- VO₂(M2) (C2/m), O 1s: r2SCAN+U VBM-referenced binding energy (BE) 528.71 eV
- monoclinic ZrS₂I₂ (C2/m), Zr 3d5/2: DFT-HSE06 VBM-referenced binding energy (BE) 178.87 eV
- orthorhombic LaY₇O₁₂ (I2₁2₁2₁), Y 3d, reference: yttrium, in space group 194: DFT-r2SCAN VBM-referenced binding energy (BE) 154.75 eV, ΔBE -1.05 eV, initial-state core-level shift -3.47 eV, screening correction to the initial-state core-level shift 2.43 eV
- tetragonal BaCu₂O₂ (I4₁/amd), Cu 2p3/2: DFT-HSE06 VBM-referenced binding energy (BE) 929.64 eV
- tetragonal Ba₃TiO₅ (I4/mcm), Ba 3d5/2: DFT-HSE06 VBM-referenced binding energy (BE) 774.23 eV
- monoclinic Ag₂In₂SeS₃ (C2), Ag 3d5/2: DFT-HSE06 VBM-referenced binding energy (BE) 364.91 eV
- chalcopyrite AgAlS₂, S 2p, reference: 2H-TaS2, in space group 194: DFT-r2SCAN VBM-referenced binding energy (BE) 161.22 eV, ΔBE 0.41 eV, initial-state core-level shift -0.49 eV, screening correction to the initial-state core-level shift 0.89 eV
- foordite (SnNb₂O₆), Sn 3d5/2: DFT-HSE06 VBM-referenced binding energy (BE) 482.25 eV